At the PBEsol+DMFT level, NbRu (P4/mmm) shows a γ of 6.524 mJ/(mol K²).